Calculated properties

r2SCAN run on Hf7CaAs8 (Fm-3m) finished: cell volume (64 atoms) = 1292 Å³
PBEsol run on CuPt2Y (I4/mmm) finished: cell volume = 131.9 Å³, number of atoms in the cell = 8
r2SCAN+rVV10 run on InNbFe2 (Fm-3m) finished: cell volume = 241.0 Å³, number of formula units Z = 4
r2SCAN+rVV10 run on Sn2SiPTe2 (P-4m2) finished: cell volume (Z = 1) = 149.1 Å³
PET-OMAD-S (machine-learned potential) run on zinc tin nitride (Cm) finished: cell volume (8 atoms) = 108.2 Å³
r2SCAN+rVV10 run on heteromorphite (Pb7Sb8S19) finished: cell volume (Z = 4) = 3478 Å³
r2SCAN+U run on iron orthovanadate (Cmmm) finished: cell volume (24 atoms) = 281.8 Å³, volume per atom = 11.74 Å³
r2SCAN+rVV10 run on AsTeO4F (P4/n) finished: cell volume = 198.2 Å³, number of formula units Z = 2, volume per atom = 14.16 Å³
PBE run on Fe6ZrGe6 (P6/mmm) finished: cell volume (Z = 1) = 180.2 Å³
r2SCAN run on Ca3Pt2Sn7 (Cmmm) finished: cell volume = 614.9 Å³, number of atoms in the cell = 24
HSE06 run on Ga2B2As3Sb (P3m1) finished: cell volume (Z = 1) = 153.8 Å³
r2SCAN run on Ta2CdSr3O9 (P-3m1) finished: cell volume = 208.0 Å³, number of formula units Z = 1
r2SCAN run on Zn2PdSr2 (C2/m) finished: cell volume (20 atoms) = 522.6 Å³
r2SCAN run on ScLi4SeBr5 (C2/m) finished: cell volume = 502.5 Å³, number of formula units Z = 2, volume per atom = 22.84 Å³
r2SCAN run on ThMg2SiN4 (I-42m) finished: cell volume = 195.7 Å³, number of formula units Z = 2
PBE run on TaNbO4 (Cmmm) finished: cell volume = 144.0 Å³, number of atoms in the cell = 12
PBE run on MgSr2BaGe2O8 (P-3m1) finished: cell volume = 201.2 Å³, number of atoms in the cell = 14
r2SCAN+rVV10 run on C10H8Br2CdN2 (C2/c) finished: cell volume (92 atoms) = 1110 Å³, volume per atom = 12.06 Å³
r2SCAN+rVV10 run on InAs2Se6 (C2/c) finished: cell volume (36 atoms) = 1102 Å³
r2SCAN run on GaCuY2Ge2 (Imm2) finished: cell volume = 239.9 Å³, number of formula units Z = 2
r2SCAN+rVV10 run on PbCrO3 (R-3) finished: cell volume (hexagonal axes, 30 atoms) = 429.0 Å³, volume per atom = 14.30 Å³
PBEsol run on MoCS (Cmc2_1) finished: cell volume (Z = 4) = 137.9 Å³, volume per atom = 11.50 Å³
PBEsol run on Ba3LaSr4Zn2 (Amm2) finished: cell volume (20 atoms) = 851.9 Å³, volume per atom = 42.59 Å³
r2SCAN+rVV10 run on NiK2Cl6 (Fm-3m) finished: cell volume = 845.3 Å³, number of atoms in the cell = 36